{"compound": "orthorhombic lead hafnium titanium sulfide (Pb2HfTiS6)", "space_group": "Amm2", "method": "PET-OMat-S (machine-learned potential)", "unit-cell volume [Å³]": 494.1, "number of formula units Z": 2}
{"compound": "tetragonal lanthanum manganese germanide (LaMn2Ge2)", "space_group": "I4/mmm", "method": "DFT (PBE)", "cell volume [Å³]": 183.0, "number of formula units Z": 2, "volume per atom [Å³]": 18.30}
{"compound": "cubic lithium thallium aluminum fluoride (LiTl2AlF6)", "space_group": "Fm-3m", "method": "SevenNet-l3i5 (machine-learned potential)", "cell volume (40 atoms) [Å³]": 567.8}
{"compound": "hexagonal lanthanum copper silicide (LaCu2Si)", "space_group": "P63/mmc", "method": "r2SCAN meta-GGA", "volume of the conventional unit cell [Å³]": 148.8, "number of atoms in the cell": 8}